B19 MoPt (+1.5% equibiaxial strain in (001)) was studied in PBEsol, where its atomic volume equals 15.2 Å3/atom.

Ti4C3O (space group R-3m) was studied in r²SCAN, where its SC gap equals 1.0 meV, its relative width of the superconducting gap distribution equals 55 %, its superconducting London penetration depth equals 66 nm, its coherence length ξ equals 50 nm, its electronic specific heat coefficient γ including electron-phonon enhancement equals 11 mJ/(K² mol of formula units) and its spin-summed density of states at the Fermi energy equals 0.36 per eV per atom.

Within r²SCAN+U, CsK2CeBr6 (space group P21/c) is found to have an E_f of -2.11 eV/atom.

Hf1 Mn3 Pd12 (space group P4/mmm, no. 123) was studied in r²SCAN, where its dNN(Mn–Pd) equals 2.75 Å, its shortest Pd–Pd bond length equals 2.75 Å and its dNN(Hf–Pd) equals 2.78 Å.

The (10-10) surface of PdVS2 (space group P-6m2) (ending in PdS2 over V) was studied in r²SCAN, where its E_vac − EF equals 5.84 eV.

TiTaPt6 (space group P4/mmm) was studied in r²SCAN, where its plasma energy ħω_p equals 2.71 eV, its rms electron group velocity at EF equals 2.37 ×10⁵ m/s, its electrical resistivity times electron MFP equals 17.7 ×10⁻¹⁶ Ω m², its min. plasma freq. equals 2.62 eV, its maximum plasma energy ħω_p equals 2.88 eV and its ρλ along the most favorable axis equals 15.5 ×10⁻¹⁶ Ω m².

Within HSE06, Mg2 Mn1 O3 (space group P-3m1, no. 164) is found to have a calculated Eg (direct) of 4.13 eV.

Within AMSET without the carriers' screening of phonons (r²SCAN's bands fitted to HSE06's, with spin-orbit coupling), ZnSbO2Cl (space group P21/m) is found to have a p-type carrier mobility at 600 K computed with AMSET of 3 cm² V⁻¹ s⁻¹, a p-type PF_max (AMSET, 600 K) of 1.8 μW/(cm K²), a S (AMSET, p = 10¹⁹ cm⁻³, T = 600 K) of 398 μV/K, a peak p-type ZT at 600 K with an assumed lattice thermal conductivity of 0.10, an AMSET hole mobility along the second-best axis at 600 K of 3 cm² V⁻¹ s⁻¹ and a hole POP scattering rate at 600 K (undoped crystal) of 522.5 per ps.

Within r²SCAN, the orthorhombic CoSe2(010) surface (8.6 Å thin film) is found to have an E_vac − EF of 5.27 eV.

Within r²SCAN, Ba3 Nb2 O9 Sn1 (space group P-3m1, no. 164) is found to have an E_above_hull of 123 meV per atom, an E_coh per atom of 6.04 eV/atom, a mass density of 6.16 g/cm^3 and a heat of formation with spin-orbit effects included of -2.854 eV/atom.

Si1 Zr8 (space group I4/mmm, no. 139) was studied in r²SCAN, where its unscreened Drude ħω_p equals 3.06 eV, its minimum Drude plasma frequency over polarization directions equals 3.00 eV, its lowest plasmon energy equals 16.59 eV, its plasmonic FOM (−Re ε/Im ε) at 633 nm equals 0.32, its αs (opaque sample) equals 36 % and its fraction of daylight transmitted by a 10-nm-thick film equals 22 %.

Ge1 Se5 Sr2 Te1 (space group Cmc21, no. 36) was studied in r²SCAN+rVV10, where its dNN(Ge–Se) equals 2.40 Å, its dNN(Te–Se) equals 2.58 Å and its dNN(Sr–Se) equals 3.18 Å.